{"compound": "Bi4V2O11", "space_group": "Cm", "method": "DFT (r2SCAN)", "elastic constant (C46) [GPa]": -9.9}
{"compound": "YRh3P", "space_group": "I4mm", "method": "DFT (r2SCAN)", "elastic constant (C11) [GPa]": 237, "elastic constant (C12) [GPa]": 139, "elastic constant (C13) [GPa]": 157, "elastic constant (C33) [GPa]": 255, "elastic constant (C44) [GPa]": 52.0, "elastic constant (C66) [GPa]": 101}